DFT-PBEsol predicts that SrMgPdGe2 in F222, no. 22 has a cell volume V (Z = 4) of 406.3 Å³ and a volume per atom of 20.32 Å³.
DFT (r2SCAN) predicts that cubic SrSnO3 has a cell volume V of 67.27 Å³ and a number of atoms in the cell of 5.
DFT-PBE predicts that ψ-Au3In2 has a cell volume V (5 atoms) of 110.0 Å³.
r2SCAN+D3(BJ) gives ZrBr2Cl in Amm2, no. 38 a cell volume V (16 atoms) of 474.9 Å³ and a volume per atom of 29.68 Å³.
r2SCAN+rVV10 gives RbCuTiTe3 in P21/m, no. 11 a cell volume V (Z = 2) of 352.7 Å³.
DFT-PBEsol predicts that Cs2SeBrF6 in Fm-3m has a cell volume V of 885.2 Å³, a number of atoms in the cell of 40 and a volume per atom of 22.13 Å³.
r2SCAN+rVV10 gives Ca4Au5Ge3 in Pm, no. 6 a cell volume V of 252.7 Å³ and a number of atoms in the cell of 12.
DFT (r2SCAN) gives LaCuSi in P63/mmc, no. 194 a cell volume V of 129.1 Å³, a number of formula units Z of 2 and a volume per atom of 21.51 Å³.
DFT (r2SCAN) predicts that B2 TiZn in Pm-3m, no. 221 has a cell volume V of 30.42 Å³ and a number of atoms in the cell of 2.
DFT-PBEsol predicts that hcp Sc in P63/mmc, no. 194 has a cell volume V (2 atoms) of 47.28 Å³.
DFT (r2SCAN) gives LaNi2P2 in I4/mmm, no. 139 a cell volume V of 154.5 Å³, a number of formula units Z of 2 and a volume per atom of 15.45 Å³.
DFT-PBE gives Mn4CoNi5 in P4/mmm, no. 123 a cell volume V of 121.8 Å³ and a number of formula units Z of 1.